With r²SCAN, we obtain for FeRu2Al (R-3m, No. 166) a cell volume (hexagonal axes, Z = 3) of 157.1 Å³ and a volume per atom of 13.09 Å³.
With HISS, we obtain for LaAgSi (Cmcm) a unit cell volume (Z = 4) of 283.5 Å³.
With GGA-PBEsol, we obtain for HfSiO4 (P-3m1, No. 164) a unit cell volume of 271.9 Å³, a number of atoms in the cell of 12 and a volume per atom of 22.66 Å³.
Calculations on AgAlSe2 (P3m1) with r²SCAN yield a volume of the unit cell of 85.63 Å³ and a number of formula units Z of 1.
With GGA-PBE, we obtain for SrNbO3 (Pnma) a unit cell volume of 266.4 Å³, a number of formula units Z of 4 and a volume per atom of 13.32 Å³.
With r²SCAN, we obtain for ScPd8In2 (C2/m) a unit-cell volume of 354.6 Å³ and a number of formula units Z of 2.
With r²SCAN, we obtain for Ag2CO3 (P21/m) a cell volume V of 150.1 Å³ and a number of atoms in the cell of 12.
With Stillinger-Weber (force field), we obtain for Cd10Hg2SeSTe10 (P1, No. 1) a unit cell volume of 781.0 Å³ and a number of formula units Z of 1.